* Ta4Nb3Mo2 [P-1]: r2SCAN shortest Ta–Mo bond length 2.74 Å, shortest Nb–Mo bond length 2.77 Å, shortest Ta–Nb bond length 2.77 Å
* ScHfRuRh [P4mm]: r2SCAN stiffness matrix element C11 297 GPa, stiffness matrix element C12 129 GPa, stiffness matrix element C13 101 GPa, stiffness matrix element C33 305 GPa, stiffness matrix element C44 68.8 GPa, stiffness matrix element C66 72.2 GPa
* K2AsS3 [C2/m]: r²SCAN+rVV10 energy above the convex hull 33 meV per atom, E_coh 3.29 eV per atom, ρ 2.30 g/cc
* UTaC2 [R-3m], (10-14) surface: r²SCAN+rVV10 workfunction 3.0 eV
* Ba3Ag3Al8 [Immm]: r2SCAN average Bader charge of Ba 1.15 e, average Bader charge of Ag -1.59 e, average Bader charge of Al 0.16 e
* LaYO3 [R-3]: HSE06 average volume per atom 16 A^3/atom
* AgBi5S8 [F-43m]: HSE06 computed band gap 2.1 eV
* Hf5MoN6 [C2/m]: r2SCAN bulk modulus B_0 284 GPa
* Ca3BiN [P6_3/mmc]: r²SCAN+rVV10 abs(C_Q) for Bi 229 MHz, highest pure quadrupole resonance frequency of bismuth 38.2 MHz, principal EFG component V_zz at the N site -2.41 ×10²¹ V/m², N-site field-gradient asymmetry parameter 0.00, abs(C_Q) for N 1.19 MHz, highest pure quadrupole resonance frequency of nitrogen 0.892 MHz
* ScIrCo4 [F-43m]: r2SCAN min. optical phonon freq. at Γ (imag. as negative) 106.9 cm-1
* YRh4Ga2Al [R-3m], (10-11) face, Rh-terminated, with Al beneath and, on the other side, Ga-terminated, with Rh beneath: r2SCAN mean surface excess energy per unit area 1.87 J/m2, half the trace of the mean surface stress tensor (tensile positive) 1.9 N/m
* MgZn2O3 [Imm2], (010) face: the study of adsorption in HSE06+D4 (starting from r²SCAN's structures) HSE06-D4 adsorption energy of CO -0.48 eV